Formula & Functional & Remark & Result \\
\hline
Fm-3m Al(111) on Fm-3m Rb2S(111) & r2SCAN+rVV10 & this method failed a lab check: work of separation & work of separation 0.420 J/m² \\
P63/mmc Ru(0001) on P63/mmc Ti3Al(0001) & r2SCAN+rVV10 & - & work of separation 5.58 J/m²; shortest interatomic distance across the interface 2.35 Å; contact potential difference Φ(film) − Φ(substrate) 0.71 eV \\
orthorhombic SrSnO$_{3}$(010)/orthorhombic LaOS(201) interface & r2SCAN+rVV10 & - & work of separation 1.74 J/m²; shortest interatomic distance across the interface 1.97 Å; interfacial dipole energy -0.74 eV \\
hexagonal MoTe$_{2}$(0001)/Ruddlesden-Popper Ba$_{2}$ZrS$_{4}$(001) interface & r2SCAN+rVV10 & - & work of separation 0.346 J/m²; shortest interatomic distance across the interface 3.49 Å; interfacial dipole energy 0.287 eV \\
orthorhombic CuSbS$_{2}$(001)/cubic SrTiO$_{3}$(100) interface & r2SCAN+rVV10 & - & work of separation 0.579 J/m²; shortest interatomic distance across the interface 1.94 Å; interfacial dipole energy 1.63 eV \\
tetragonal Ti$_{5}$Te$_{4}$(100)/orthorhombic BaZnF$_{4}$(010) interface & r2SCAN+rVV10 & this method failed a lab check: work of separation & work of separation 0.27 J/m² \\
cubic RbHgF$_{3}$(100)/rock-salt NaI(100) interface & r2SCAN+rVV10 & - & work of separation 0.88 J/m²; shortest interatomic distance across the interface 2.31 Å; interfacial dipole energy -1.04 eV \\
Pt(001)/TiO$_{2}$(101) (anatase structure) stack & r2SCAN+rVV10 & this method failed a lab check: a work of adhesion's change between two substrates & work of separation 0.97 J/m²; effective work of adhesion min(W$_{sep}$, 2γ_metal) 0.97 J/m²; contact angle θ 128 degrees \\
cubic TaN(100)/CsCl-type ThTe(110) interface & r2SCAN+rVV10 & - & work of separation 1.82 J/m²; shortest interatomic distance across the interface 2.27 Å; contact potential difference Φ(film) − Φ(substrate) 0.556 eV \\
C2/m Lu2Si2O7(110) on P42/mnm GeO2(100) & r2SCAN+rVV10 & - & work of separation 0.554 J/m²; shortest interatomic distance across the interface 1.92 Å; interfacial dipole energy -0.346 eV \\
fcc Ac(100)/trigonal MgBe$_{2}$N$_{2}$(10$\bar{1}$1) interface & r2SCAN+rVV10 & this method failed a lab check: work of separation & work of separation 0.582 J/m² \\
Sn(100) on NbC(001) (rock salt structure) & r2SCAN+rVV10 & - & work of separation 1.10 J/m²; effective work of adhesion min(W$_{sep}$, 2γ_metal) 1.10 J/m²; contact angle θ 31.0 degrees; metal–substrate distance 2.66 Å \\
orthorhombic Co$_{2}$Si(101)/tetragonal SnO$_{2}$(110) interface & r2SCAN+rVV10 & this method failed a lab check: work of separation & work of separation 2.09 J/m² \\
trigonal ThCu$_{2}$P$_{2}$(0001)/rhombohedral BaSiF$_{6}$(11$\bar{2}$0) interface & r2SCAN+rVV10 & - & work of separation 0.35 J/m²; shortest interatomic distance across the interface 2.30 Å; interfacial dipole energy 0.20 eV \\
cubic ScSb(100)/hexagonal InN(11$\bar{2}$0) interface & r2SCAN+rVV10 & this method failed a lab check: work of separation & work of separation 2.42 J/m² \\
cubic Li$_{2}$S(111)/rhombohedral TlBiS$_{2}$(0001) interface & r2SCAN+rVV10 & - & work of separation 0.241 J/m²; shortest interatomic distance across the interface 2.80 Å; interfacial dipole energy -0.504 eV \\
cubic CoAl(100)/cubic TaC(100) interface & r2SCAN+rVV10 & - & work of separation 4.23 J/m²; shortest interatomic distance across the interface 1.89 Å; contact potential difference Φ(film) − Φ(substrate) 0.637 eV \\
hexagonal CdS(0001)B/trigonal Li$_{2}$CeP$_{2}$(0001) interface, lattice match 2 & r2SCAN+rVV10 & - & work of separation 1.09 J/m²; shortest interatomic distance across the interface 2.33 Å; interfacial dipole energy 1.31 eV \\
R-3 CaPtF6(01-12) on C2/m MnPS3(001) & r2SCAN+rVV10 & - & work of separation 0.188 J/m²; shortest interatomic distance across the interface 2.82 Å; interfacial dipole energy 0.109 eV \\
cubic ErSb(100)/tetragonal InGaP$_{2}$(100) [zincblende (110)] interface & r2SCAN+rVV10 & this method failed a lab check: work of separation & work of separation 0.68 J/m² \\
Pnma NiGe(101) on I4/mmm Sr4P2O(110) & r2SCAN+rVV10 & this method failed a lab check: work of separation & work of separation 1.10 J/m² \\
tetragonal TaO$_{2}$(100)/MAX-phase Ti$_{2}$AlN(0001) interface & r2SCAN+rVV10 & - & work of separation 3.93 J/m²; shortest interatomic distance across the interface 2.13 Å; contact potential difference Φ(film) − Φ(substrate) -0.92 eV \\
antifluorite Ir$_{2}$P(100)/fcc Cu(100) interface, lattice match 2 & r2SCAN+rVV10 & - & work of separation 4.42 J/m²; shortest interatomic distance across the interface 2.54 Å; contact potential difference Φ(film) − Φ(substrate) 0.533 eV \\
hexagonal VP(10$\bar{1}$0)/kesterite Cu$_{2}$ZnGeTe$_{4}$(001) interface & r2SCAN+rVV10 & this method failed a lab check: work of separation & work of separation 1.07 J/m² \\
cubic CeO$_{2}$(110)/monoclinic Cu$_{2}$GeSe$_{3}$(010) interface & r2SCAN+rVV10 & - & work of separation 1.39 J/m²; shortest interatomic distance across the interface 1.78 Å; interfacial dipole energy -1.50 eV \\
perovskite LaRhO$_{3}$(110)/hexagonal MoS$_{2}$(0001) interface & r2SCAN+rVV10 & - & work of separation 0.90 J/m²; shortest interatomic distance across the interface 2.32 Å; interfacial dipole energy -1.03 eV \\
hexagonal SrPd$_{5}$(10$\bar{1}$0)/tetragonal Sr$_{4}$As$_{2}$O(110) interface & r2SCAN+rVV10 & this method failed a lab check: work of separation & work of separation 1.91 J/m² \\
antiperovskite Sr$_{3}$BiN(110)/cubic CdS(110) interface & r2SCAN+rVV10 & - & work of separation 1.24 J/m²; shortest interatomic distance across the interface 2.22 Å; interfacial dipole energy -3.07 eV \\
fcc Au(110)/cubic Sc$_{2}$O$_{3}$(110) interface & r2SCAN+rVV10 & this method failed a lab check: work of separation & work of separation 0.96 J/m² \\
trigonal Mg$_{4}$Ta$_{2}$O$_{9}$(0001)/layered LiNbO$_{2}$(0001) interface & r2SCAN+rVV10 & - & work of separation 2.57 J/m²; shortest interatomic distance across the interface 1.96 Å; interfacial dipole energy 1.00 eV \\
α-Pt$_{2}$Si(101)/trigonal HfS$_{2}$(0001) interface & r2SCAN+rVV10 & this method failed a lab check: work of separation & work of separation 0.59 J/m² \\
cubic SrO(100)/orthorhombic CsS(010) interface, lattice match 2 & r2SCAN+rVV10 & - & work of separation 0.303 J/m²; shortest interatomic distance across the interface 2.72 Å; interfacial dipole energy -0.220 eV \\